Simulation summary

| Crystal | Symmetry | Theory | Sommerfeld coefficient γ [mJ/(mol K²)] |
|---|---|---|---|
| C₂CrN₂V₃ | P6̄m2 | PBEsol+DMFT | 24.472 |